Computed values

tetragonal Tl2NiNaF6 (I4/mmm) was studied in PBEsol, where its cell volume V (Z = 2) equals 290.9 Å³.
orthorhombic InZn2CdSr (Imm2) was studied in AM05, where its cell volume V equals 231.2 Å³, its number of atoms in the cell equals 10 and its volume per atom equals 23.12 Å³.
orthorhombic La2SrO4 (Cmcm) was studied in r²SCAN, where its cell volume V equals 487.1 Å³ and its number of formula units Z equals 4.
Within PBEsol, B2 ScMg (Pm-3m) is found to have a cell volume V of 45.26 Å³ and a number of formula units Z of 1.
trigonal VTaHf5C3 (P3m1) was studied in r²SCAN, where its cell volume V equals 160.7 Å³ and its number of atoms in the cell equals 10.
Within mBEEF, Nb2Ta3Al (R-3m) is found to have a cell volume V (hexagonal axes, Z = 3) of 315.9 Å³.
YTeH (P63/mmc) was studied in LDA, where its cell volume V (6 atoms) equals 110.6 Å³ and its volume per atom equals 18.43 Å³.
h-gallium(II) telluride was studied in r²SCAN+rVV10, where its cell volume V equals 243.4 Å³ and its number of atoms in the cell equals 8.
monoclinic ordered Cs0.5K0.5LiSnS2 (Cm) was studied in r²SCAN, where its cell volume V (20 atoms) equals 561.6 Å³.
cubic Co4NiNb (F-43m) was studied in PBEsol, where its cell volume V equals 275.4 Å³ and its number of formula units Z equals 4.
Within PET-MAD-S 1.6 (machine-learned potential), monoclinic Pt5Zn (C2/m) is found to have a cell volume V (Z = 2) of 180.9 Å³.
Within r²SCAN, triclinic Na2BSO4F3 (P-1) is found to have a cell volume V (Z = 2) of 259.4 Å³ and a volume per atom of 11.79 Å³.
Within r²SCAN+rVV10, hexagonal NiTiC (P-62m) is found to have a cell volume V of 86.10 Å³, a number of atoms in the cell of 9 and a volume per atom of 9.567 Å³.
tetragonal AlInN2 (P-4m2) was studied in PBEsol+D3, where its cell volume V equals 51.08 Å³, its number of formula units Z equals 1 and its volume per atom equals 12.77 Å³.
monoclinic FeSbSe (P21/c) was studied in PBEsol, where its cell volume V equals 209.7 Å³ and its number of formula units Z equals 4.
orthorhombic ReVZr (Imma) was studied in PET-OMAD-S (machine-learned potential), where its cell volume V equals 198.7 Å³, its number of formula units Z equals 4 and its volume per atom equals 16.56 Å³.
hexagonal HfK2H6 (P-62m) was studied in PET-OMat-S+D3(BJ) (machine-learned potential), where its cell volume V (Z = 1) equals 110.0 Å³.
Within MACE-MPA-0 (machine-learned potential), tetragonal AgLiSO4 (I-4) is found to have a cell volume V (14 atoms) of 207.5 Å³ and a volume per atom of 14.82 Å³.
monoclinic WPb2CaO6 (C2/m) was studied in HSE06, where its cell volume V (Z = 2) equals 284.8 Å³ and its volume per atom equals 14.24 Å³.
Within r²SCAN, PdGeS (Pbca) is found to have a cell volume V (24 atoms) of 420.2 Å³.
hexagonal BiCd2Br (P-6m2) was studied in PET-OMat-S (machine-learned potential), where its cell volume V equals 123.5 Å³ and its number of formula units Z equals 1.
Mo3NiGe4 (R3) was studied in PBEsol, where its cell volume V (hexagonal axes, Z = 3) equals 349.4 Å³.
trigonal In2Zn3S6 (P3m1) was studied in SevenNet-l3i5+D3(BJ) (machine-learned potential), where its cell volume V (Z = 1) equals 236.8 Å³.
Within r²SCAN+rVV10, Ta2WNiSe (P4/nmm) is found to have a cell volume V (Z = 2) of 166.6 Å³.
Within SCAN, tetragonal BiOI (P4/nmm) is found to have a cell volume V (6 atoms) of 152.8 Å³.
Within r²SCAN, rhombohedral Sc3CsTe4 (R-3m) is found to have a cell volume V (hexagonal axes, 24 atoms) of 732.5 Å³ and a volume per atom of 30.52 Å³.
CsSbS2 (Pbcn) was studied in r²SCAN+rVV10, where its cell volume V equals 563.0 Å³, its number of formula units Z equals 4 and its volume per atom equals 35.19 Å³.
Within PBEsol, cubic ordered Rb0.5K0.5CaF3 (Fm-3m) is found to have a cell volume V of 692.6 Å³, a number of atoms in the cell of 40 and a volume per atom of 17.32 Å³.
Within r²SCAN, tetragonal W2NbZrGe2 (P4mm) is found to have a cell volume V (6 atoms) of 102.4 Å³.
monoclinic ordered Mg0.5Hg0.25Zn0.25Se0.75S0.25 (Cm) was studied in HSEsol, where its cell volume V equals 392.9 Å³ and its number of atoms in the cell equals 16.
Within r²SCAN+rVV10, cubic RhZn3Mg12Te16 (I-43m) is found to have a cell volume V of 2052 Å³ and a number of formula units Z of 2.
Within optB88-vdW, Ni3SbI3 (Pm) is found to have a cell volume V of 181.7 Å³, a number of formula units Z of 1 and a volume per atom of 25.96 Å³.